Calculated properties

[r2SCAN meta-GGA] LiMnTiO4 [Imma]: ρ_calc = 3.92 g/cm^3, formation energy with respect to competing phases = 21 meV atom⁻¹, E_coh = 5.65 eV per atom
[r2SCAN meta-GGA] scandium niobium iron silicide (Sc₃NbFe₂Si₄) [Cm]: ρ_calc = 4.76 g/cm^3, formation energy with respect to competing phases = 52 meV atom⁻¹, E_coh = 5.31 eV per atom, D(E_F) = 0.51 per eV per atom
[r2SCAN+rVV10] Rb2NaGdF6 [I4/m]: ρ_calc = 4.49 g/cm^3, formation energy with respect to competing phases = 16 meV atom⁻¹, E_coh = 4.81 eV per atom
[r2SCAN meta-GGA] RbLi2YF6 [P4/mmm]: ρ_calc = 4.46 g/cm^3, formation energy with respect to competing phases = 112 meV atom⁻¹, E_coh = 4.88 eV per atom
[DFT (PBE)] rucklidgeite (PbBi₂Te₄) [R3̄m]: ρ_calc = 7.49 g/cm^3, formation energy with respect to competing phases = -1 meV atom⁻¹, E_coh = 2.81 eV per atom; vs expt.: density = 7.92 g/cm³ (trigonal)
[r2SCAN meta-GGA] barium erbium oxide (Ba₃Er₄O₉) [R3]: ρ_calc = 7.69 g/cm^3, formation energy with respect to competing phases = -2 meV atom⁻¹
[r2SCAN meta-GGA] lanthanum silver bismuth antimonide (LaAgBiSb) [P4/nmm]: ρ_calc = 8.64 g/cm^3, E_coh = 3.64 eV per atom, D(E_F) = 0.24 per eV per atom
[r2SCAN meta-GGA] lithium tin silicide (Li₈SnSi) [P4/m]: ρ_calc = 2.00 g/cm^3, formation energy with respect to competing phases = 21 meV atom⁻¹, E_coh = 2.36 eV per atom, D(E_F) = 0.12 per eV per atom
[r2SCAN+rVV10] Rb₂PdI₅Br [I4mm]: ρ_calc = 4.94 g/cm^3, formation energy with respect to competing phases = 11 meV atom⁻¹, E_coh = 2.57 eV per atom
[r2SCAN meta-GGA] Sc₂MgAu₄Al₂ intermetallic [Amm2], spin polarization neglected: ρ_calc = 9.64 g/cm^3, E_coh = 4.10 eV per atom, D(E_F) = 0.567 per eV per atom
[DFT (PBEsol)] ZrPd intermetallic [P4/nmm]: ρ_calc = 9.06 g/cm^3, D(E_F) = 0.77 per eV per atom
[r2SCAN meta-GGA] lanthanum hafnium tantalum nitride (La₂Hf₂Ta₂N₅) [R3̄m]: ρ_calc = 11.48 g/cm^3, formation energy with respect to competing phases = 162 meV atom⁻¹, E_coh = 6.91 eV per atom, D(E_F) = 0.28 per eV per atom
[r2SCAN meta-GGA] barium beryllium fluoride (BaBeF₄) [I4₁/a]: ρ_calc = 4.40 g/cm^3, formation energy with respect to competing phases = 36 meV atom⁻¹, E_coh = 5.46 eV per atom
[r2SCAN+rVV10] cotunnite-type SnCl₂ [Pnma]: ρ_calc = 4.01 g/cm^3, formation energy with respect to competing phases = -232 meV atom⁻¹, E_coh = 3.25 eV per atom; vs expt.: density = 3.95 g/cm³ (given as specific gravity), cohesive energy = 870.6 kJ/mol (atomisation enthalpy at 298 K)
[r2SCAN+rVV10] RaSnSe₂S [Pnma]: ρ_calc = 6.30 g/cm^3, formation energy with respect to competing phases = 30 meV atom⁻¹, E_coh = 3.95 eV per atom
[r2SCAN+rVV10] cesium ruthenium chloride (Cs₃Ru₂Cl₉) [R3m]: ρ_calc = 3.99 g/cm^3, formation energy with respect to competing phases = 8 meV atom⁻¹, E_coh = 3.53 eV per atom